{"compound": "Rh", "space_group": "Fm-3m", "method": "WC+SOC", "mean density of states in a window of roughly ±0.2 eV centred on E_F [states/eV per atom]": 1.276, "average Fermi velocity [10⁵ m/s]": 6.068}
{"compound": "inverse perovskite Sc3InN", "method": "revPBE", "mean density of states in a window of roughly ±0.2 eV centred on E_F [states/eV per atom]": 0.470}
{"compound": "TiMg", "space_group": "Pm-3m", "system": "(110) surface, 14.1 Å film", "method": "r2SCAN", "mean density of states in a window of roughly ±0.2 eV centred on E_F [states/eV per atom]": 1.463}
{"compound": "A15 V3Pt", "space_group": "Pm-3n", "method": "PBEsol", "mean density of states in a window of roughly ±0.2 eV centred on E_F [states/eV per atom]": 1.427, "modulus of rigidity (Hill average) [GPa]": 106.2, "E_VRH [GPa]": 277.7, "elastic constant C11 [GPa]": 433.3, "elastic constant C12 [GPa]": 145.2, "elastic constant C44 [GPa]": 86.37}
{"compound": "AgIn3", "space_group": "P-3m1", "method": "PBEsol", "mean density of states in a window of roughly ±0.2 eV centred on E_F [states/eV per atom]": 0.443, "average Fermi velocity [10⁵ m/s]": 10.38, "direction-averaged Drude plasma frequency [eV]": 8.930, "intraband plasma energy for polarisation parallel to the basal plane [eV]": 8.892, "c-axis Drude plasma frequency [eV]": 9.006, "product of resistivity and electron mean free path, averaged over directions [10⁻¹⁶ Ω m²]": 8.382}
{"compound": "MgPd3", "space_group": "I4/mmm", "method": "r2SCAN", "mean density of states in a window of roughly ±0.2 eV centred on E_F [states/eV per atom]": 0.587, "average Fermi velocity [10⁵ m/s]": 3.122, "direction-averaged Drude plasma frequency [eV]": 3.798, "intraband plasma energy for polarisation parallel to the basal plane [eV]": 3.789, "c-axis Drude plasma frequency [eV]": 3.816, "product of resistivity and electron mean free path, averaged over directions [10⁻¹⁶ Ω m²]": 17.41}
{"compound": "rock-salt titanium nitride", "space_group": "Fm-3m", "system": "under an applied pressure of 10 GPa", "method": "r2SCAN", "mean density of states in a window of roughly ±0.2 eV centred on E_F [states/eV per atom]": 0.393, "average Fermi velocity [10⁵ m/s]": 7.521}
{"compound": "rock-salt titanium carbide", "space_group": "Fm-3m", "system": "+1.6% (110) biaxial strain", "method": "r2SCAN", "mean density of states in a window of roughly ±0.2 eV centred on E_F [states/eV per atom]": 0.132, "direction-averaged Drude plasma frequency [eV]": 3.801, "product of resistivity and electron mean free path, averaged over directions [10⁻¹⁶ Ω m²]": 23.41, "E_strain [meV per atom]": 8.936, "mean in-plane stress σ_∥ (positive = tensile) [GPa]": 8.688}